Calculated properties

orthorhombic carbon dioxide (CO2) [Cmce] by M06-HF → reflectance at 589 nm 2.284 %, refractive index at 589 nm 1.356, extinction coefficient at 589 nm 0.000, refractive index at 193 nm 1.387, extinction coefficient at 193 nm 0.000; vs experimental value: CO2 (solid, Pa-3): refractive index 1.41 (at 589 nm)
tetragonal Mn2Fe2NiIrAl2 [P-4m2] by r2SCAN → plasma frequency 2.28 eV, rms Fermi velocity 1.97 ×10⁵ m/s, resistivity times mean free path 22.7 ×10⁻¹⁶ Ω m², lowest plasma frequency 0.86 eV, highest plasma frequency 2.72 eV, resistivity times mean free path along best axis 16.3 ×10⁻¹⁶ Ω m²
monoclinic SrIrCl6 [C2/c] by r2SCAN+rVV10 → mean Bader charge (Sr) 1.65 e, mean Bader charge (Ir) 1.21 e, mean Bader charge (Cl) -0.48 e
orthorhombic Te2SO7 [Pmn2_1] by r2SCAN+rVV10 and r2SCAN → elastic constant (C44) 27.5 GPa, elastic constant (C55) 21.5 GPa, elastic constant (C66) 29.4 GPa
tetragonal Ca2ZnGa7 [P-4m2], neutral Ga antisite on the Ca site, cell size N_atoms = 30 by HSE06 → density of states within about 0.4 eV of the Fermi level 0.215 states/eV per atom
Rb10Au4S [R-3m] by r2SCAN → mean Bader basin volume (Rb) 36.1 Å³, mean Bader basin volume (Au) 64.7 Å³, mean Bader basin volume (S) 51.1 Å³
monoclinic Ta2CoIrSn2 [Pm] by r2SCAN shifted to the HSE06 gap → theoretical onset above band gap 0.45 eV, onset of direct absorption at 10 per μm 2.25 eV, direct absorption at 589 nm 4.3 per μm, efficiency of an ideal solar cell 0.5 μm thick by direct absorption 19.7 %
orthorhombic calcium hexafluorozirconate (CaZrF6) [Cmme] by HSE06+BSE → binding energy of the lowest direct exciton 2.272 eV, energy of the lowest bright exciton 6.820 eV, refractive index at 589 nm with excitons 1.629